Calculated properties

compound & symmetry & theory & result \\
\hline
Zn6VMg & P4/mmm & DFT (r2SCAN) & electric field gradient (EFG) Vzz at magnesium nuclei 0.44 ×10²¹ V/m²; quadrupole asymmetry parameter for magnesium 0.02; magnitude of CQ(Mg) 2.13 MHz; highest nuclear quadrupole resonance frequency of magnesium 0.640 MHz; electric field gradient (EFG) Vzz at vanadium nuclei -2.16 ×10²¹ V/m²; quadrupole asymmetry parameter for vanadium 0.97 \\
TlC6OF5 & P-1 & hybrid DFT (HSE06) & calculated bandgap 3.62 eV \\